When MoTa4 in C2/m is calculated with PET-OMAD-S (machine-learned potential), the unit cell volume is 171.4 Å³, the number of atoms in the cell is 10 and the volume per atom is 17.14 Å³.
We ran DFT (PBEsol) on Ti2Pd3Ag in P4mm and found that its unit cell volume is 91.63 Å³, its number of formula units Z is 1 and its volume per atom is 15.27 Å³.
When WNbO5 in Amm2 is calculated with DFT (PBEsol), the unit cell volume is 188.5 Å³ and the number of formula units Z is 2.
We ran DFT (PBEsol) on dicobalt silicide in P63/mmc and found that its unit cell volume (6 atoms) is 61.88 Å³.
When V3Ta2Si in P63/mmc is calculated with DFT (PBEsol), the unit cell volume is 172.3 Å³ and the number of formula units Z is 2.
When bcc lithium is calculated with rev-vdW-DF2, the unit cell volume (2 atoms) is 41.70 Å³ and the volume per atom is 20.85 Å³.
When Rb3TaTe4 in I-43m is calculated with SCAN, the unit cell volume is 684.8 Å³, the number of atoms in the cell is 16 and the volume per atom is 42.80 Å³.
When Al2P in P-3m1 is calculated with hybrid DFT (HSE06), the unit cell volume is 100.6 Å³ and the number of atoms in the cell is 6.
When Hf2PdTe6 in R-3 is calculated with BEEF-vdW, the unit cell volume (hexagonal axes, Z = 3) is 854.1 Å³.
We ran r²SCAN+rVV10 on ThZnTeO6 in P312 and found that its unit cell volume is 117.5 Å³ and its number of formula units Z is 1.
When Rb3AuI2 in I4/mmm is calculated with PET-MAD-S 1.6 (machine-learned potential), the unit cell volume is 574.1 Å³, the number of formula units Z is 2 and the volume per atom is 47.84 Å³.
When InCaI3 in Cmcm is calculated with hybrid DFT (HSE06), the unit cell volume is 817.8 Å³ and the number of formula units Z is 4.
When Au5Pt2Ba4 in P2/m is calculated with DFT (r2SCAN), the unit cell volume (11 atoms) is 316.6 Å³.
We ran HISS+SOC on Re3Si4 in I4/mmm and found that its unit cell volume is 178.2 Å³ and its number of atoms in the cell is 14.
We ran BEEF-vdW on CrCl3 in Pm-3m (remark: not the ground state) and found that its unit cell volume is 107.7 Å³ and its number of atoms in the cell is 4.
When CsBrCl4 in P-1 is calculated with r²SCAN+rVV10, the unit cell volume is 374.3 Å³ and the number of formula units Z is 2.
When GaNiInF6 in P312 is calculated with hybrid DFT (HSE06), the unit cell volume (Z = 1) is 146.2 Å³ and the volume per atom is 16.24 Å³.
We ran DFT (r2SCAN) on Au2Gd2La in Pbam and found that its unit cell volume (Z = 2) is 270.5 Å³ and its volume per atom is 27.05 Å³.
We ran r²SCAN+rVV10 on Cu2Cs3Br5 in Pnma and found that its unit cell volume is 1383 Å³, its number of formula units Z is 4 and its volume per atom is 34.58 Å³.
We ran PBE+D3(BJ) on bulk Janus 3R-MoSSe and found that its unit cell volume (hexagonal axes, Z = 3) is 165.5 Å³.
When CrBeF6 in R-3 is calculated with r²SCAN+U, the unit cell volume (hexagonal axes) is 238.3 Å³, the number of atoms in the cell is 24 and the volume per atom is 9.930 Å³.
When Sn2ZrHfAs2 in Pmma is calculated with DFT (PBEsol), the unit cell volume is 251.9 Å³ and the number of formula units Z is 2.
When In7Cl9 in Pa-3 is calculated with r²SCAN+rVV10, the unit cell volume (64 atoms) is 1749 Å³.
When Al4W2Ca in I4/mmm is calculated with DFT (r2SCAN), the unit cell volume (14 atoms) is 241.8 Å³.